Simulation summary

According to r²SCAN, monoclinic HgBeS₂ [#8] has a B/G of 2.24, a v_l of 4.49 km s⁻¹, a sound velocity v_T (shear mode) of 2.37 km s⁻¹, a mean sound velocity v_m of 2.65 km s⁻¹, a characteristic Debye temperature Θ of 294 K and a minimum phonon thermal conductivity of 0.71 W/m·K.

According to r2SCAN+rVV10, monoclinic C₁₆H₁₂ [#14] has a B/G of 2.45, a v_l of 3.79 km s⁻¹, a sound velocity v_T (shear mode) of 1.95 km s⁻¹, a mean sound velocity v_m of 2.18 km s⁻¹, a characteristic Debye temperature Θ of 309 K and a minimum phonon thermal conductivity of 0.97 W/m·K.

At the r²SCAN level, EuCuOSe [P4/nmm] (remark: metallic, and in good metals electrons carry most of the heat) shows a B/G of 1.93, a v_l of 3.72 km s⁻¹, a sound velocity v_T (shear mode) of 2.06 km s⁻¹, a mean sound velocity v_m of 2.29 km s⁻¹, a characteristic Debye temperature Θ of 263 K and a minimum phonon thermal conductivity of 0.64 W/m·K.

According to r²SCAN, tetragonal YPt₂CuAl [#119] (remark: metallic, and in good metals electrons carry most of the heat) has a B/G of 4.46, a v_l of 4.08 km s⁻¹, a sound velocity v_T (shear mode) of 1.69 km s⁻¹, a mean sound velocity v_m of 1.92 km s⁻¹, a characteristic Debye temperature Θ of 219 K and a minimum phonon thermal conductivity of 0.61 W/m·K.